Simulation summary

Mg₂Y₃Au₃Zn in Cm, neutral gold vacancy (next to 2 Mg, 6 Y and 1 Zn), 27-atom supercell
functional: r2SCAN-L
electronic DOS in a window of about ±0.4 eV centered on the Fermi energy: 0.726 states/eV per atom

Sb₂O(SO₄)₂ in P4₁2₁2
functional: DFT-r2SCAN
band center of the strongest IR absorption: 1053 cm⁻¹
highest infrared intensity among the vibrational modes: 2052 km/mol
total integrated IR intensity: 11713 km/mol
highest infrared-active longitudinal optical mode frequency: 1220 cm⁻¹